First-principles data

PdAu2O4 (space group P4/ncc), at 600 K by r2SCAN -> median free path of the heat carriers 25 nm, median group velocity vg of the heat carriers 2.4 km/s, κ-weighted median phonon relaxation time 11 ps
rhombohedral Pu3BiNa4S8 (space group R-3m, rhombohedral), for T = 300 K by r2SCAN -> median free path of the heat carriers 22 nm, median group velocity vg of the heat carriers 1.9 km/s, κ-weighted median phonon relaxation time 11 ps
hexagonal AlFeSm3S7 (space group P63, hexagonal), for T = 300 K by r2SCAN -> median free path of the heat carriers 9.7 nm, median group velocity vg of the heat carriers 2.3 km/s, κ-weighted median phonon relaxation time 3.3 ps
monoclinic UCsO3Cl (space group P21/m, monoclinic), for T = 300 K by r2SCAN -> median free path of the heat carriers 3.2 nm, median group velocity vg of the heat carriers 1.6 km/s, κ-weighted median phonon relaxation time 2.5 ps
trigonal Na2SO3 (space group P-3, trigonal), for T = 300 K by r2SCAN -> median free path of the heat carriers 3.8 nm, median group velocity vg of the heat carriers 2.6 km/s
O1-NiO2 (space group P-3m1, trigonal), for T = 600 K by r2SCAN+U+rVV10 -> median free path of the heat carriers 75 nm, median group velocity vg of the heat carriers 5.3 km/s, κ-weighted median phonon relaxation time 11 ps
monoclinic InB5O10H2 (space group C2, monoclinic), for T = 600 K by r2SCAN -> median free path of the heat carriers 31 nm, median group velocity vg of the heat carriers 4.5 km/s, κ-weighted median phonon relaxation time 6.3 ps
tetragonal In5CuTe8 (space group P-42m, tetragonal), for T = 600 K by r2SCAN+rVV10 -> median free path of the heat carriers 23 nm, median group velocity vg of the heat carriers 1.4 km/s, κ-weighted median phonon relaxation time 14 ps
BaCaMgP2 (space group Cmc21), at 600 K by r2SCAN+rVV10 -> median free path of the heat carriers 15 nm, median group velocity vg of the heat carriers 2.5 km/s, κ-weighted median phonon relaxation time 6.1 ps
monoclinic BiYCaSe4 (space group P2/m, monoclinic), for T = 300 K by r2SCAN+rVV10 -> median free path of the heat carriers 23 nm, median group velocity vg of the heat carriers 1.8 km/s, κ-weighted median phonon relaxation time 15 ps
rhombohedral Pt3MnO8 (space group R-3m, rhombohedral), for T = 600 K by r2SCAN+rVV10 -> median free path of the heat carriers 72 nm, median group velocity vg of the heat carriers 3.5 km/s, κ-weighted median phonon relaxation time 17 ps
rhombohedral Cm6HfO12 (space group R-3, rhombohedral), for T = 600 K by r2SCAN -> median free path of the heat carriers 34 nm, median group velocity vg of the heat carriers 2.3 km/s, κ-weighted median phonon relaxation time 12 ps